First-principles data

## CuBS₂ (P2₁), hole carriers
HSE06 with spin–orbit coupling results
Seebeck coefficient at 600 K and a carrier concentration of 1e+18 cm⁻³: 778 μV/K
Seebeck coefficient at 600 K and a carrier concentration of 1e+19 cm⁻³: 580 μV/K
Seebeck coefficient at 600 K and a carrier concentration of 1e+20 cm⁻³: 382 μV/K
Seebeck coefficient at 600 K and a carrier concentration of 1e+21 cm⁻³: 192 μV/K

## Y₄Ba₃O₉ (R32), hole carriers
HSE06 with spin–orbit coupling results
remark: The holes are so heavy that they may hop rather than move in bands, which the calculation assumes
Seebeck coefficient at 600 K and a carrier concentration of 1e+18 cm⁻³: 821 μV/K
Seebeck coefficient at 600 K and a carrier concentration of 1e+19 cm⁻³: 623 μV/K
Seebeck coefficient at 600 K and a carrier concentration of 1e+20 cm⁻³: 425 μV/K
Seebeck coefficient at 600 K and a carrier concentration of 1e+21 cm⁻³: 233 μV/K

## WLa₆O₁₂ (R-3), hole carriers
r2SCAN with spin–orbit coupling results
remark: The holes are so heavy that they may hop rather than move in bands, which the calculation assumes
Seebeck coefficient at 600 K and a carrier concentration of 1e+18 cm⁻³: 830 μV/K
Seebeck coefficient at 600 K and a carrier concentration of 1e+19 cm⁻³: 632 μV/K
Seebeck coefficient at 600 K and a carrier concentration of 1e+20 cm⁻³: 433 μV/K
Seebeck coefficient at 600 K and a carrier concentration of 1e+21 cm⁻³: 233 μV/K

## YO(OH) (P21/m), electrons
HSE06 with spin–orbit coupling results
Seebeck coefficient at 600 K and a carrier concentration of 1e+18 cm⁻³: -494 μV/K
Seebeck coefficient at 600 K and a carrier concentration of 1e+19 cm⁻³: -299 μV/K
Seebeck coefficient at 600 K and a carrier concentration of 1e+20 cm⁻³: -126 μV/K
Seebeck coefficient at 600 K and a carrier concentration of 1e+21 cm⁻³: -73 μV/K